Simulation summary

compound, symmetry, method, m*/m_DFT from DMFT, instantaneous local moment (DFT+DMFT) [μ_B], DMFT persistent local moment [μ_B], paramagnetic DMFT band gap [eV]
Ba3WN3, "P63/m, #176", "r2SCAN+DMFT at 600 K, paramagnetic", 1.00, 1.566, 0.05, 0.0